DFT results

formula & symmetry & system & theory & remark & result \\
\hline
Ca10CuAg & I4/mmm & - & BEEF-vdW & - & cell volume per atom 37 A^3/atom \\
Sr$_2$Cu(HSeO$_3$)$_2$(SeO$_3$)$_2$ & #2 & - & r²SCAN+U & - & magnetic transition temperature from mean-field theory (MFT) 46 K; T$_{CW}$ -46 K; bandwidth of the spin-wave dispersion 24 meV; maximum magnon velocity 19 km s⁻¹ \\
LaNb$_2$Al$_4$ & #139 & - & r²SCAN & - & net magnetic moment μ 0.0 μB/atom \\
BaAgSn (100) & #129 & 4.9 Å film & r²SCAN & - & average nearest-neighbor distance 2.963 angstrom; z$_{max}$ − z$_{min}$ of the slab's atomic positions 2.653 angstrom; minimum distance between any two atoms 2.770 angstrom \\
InOCl & Pmmn & - & r²SCAN+rVV10 & - & mean on-site interatomic force constant (IFC) for In 239 N/m; mean on-site interatomic force constant (IFC) for O 195 N/m; mean on-site interatomic force constant (IFC) for Cl 82 N/m \\
SnBi$_3$Sb$_4$ & #38 & - & r²SCAN+rVV10 & - & average QTAIM charge of Sn 0.31 e; average QTAIM charge of Bi 0.25 e; average QTAIM charge of Sb -0.26 e \\
VNiSi (010) & #62 & 3.5 Å film & r²SCAN & doubtful & WF 4.6 eV \\
CsYSiO$_4$ & #11 & - & r²SCAN with spin–orbit coupling & - & r2SCAN gap with SOC 5.33 eV \\
Cs3YU2Te6 & C2/m & - & r²SCAN+rVV10 & - & number of electrons in occupied 5p states per Cs atom 6.0; cesium 5p band centre (filled states only, valence band top at zero) -9.82 eV; number of electrons in occupied 4d states per Y atom 1.8; number of electrons in occupied 6d states per U atom 1.9; number of electrons in occupied 5f states per U atom 3.2; uranium 5f band centre (filled states only, valence band top at zero) -0.19 eV \\
Cs$_2$SrZn$_2$Se$_4$ & #12 & - & r²SCAN+rVV10 & - & electron band mass 0.27 m₀ \\
TaNiRuRh & Pmmm & - & r²SCAN & - & net μ$_{spin}$ (SOC) 0.19 μB per formula unit \\
CaIr$_2$P$_2$ & #154 & electrons & r²SCAN with spin–orbit coupling & The undoped crystal's own electrons and holes change the coefficient by 10 μV/K or more up to 10¹⁸ per cm³ at 300 K, up to 10¹⁹ at 600 K and up to 10²⁰ at 900 K, and the second set's often at heavier doping and lower temperature too. Those values hang on the gap, and on giving electrons and holes the same relaxation time. r2SCAN usually makes a gap too narrow. HSE06 gives these bands a gap of 0.57 eV & peak relaxation-time-normalized power factor at 300 K with S at least 100 μV K⁻¹ in absolute value 18 ×10¹⁰ W/(m K² s) \\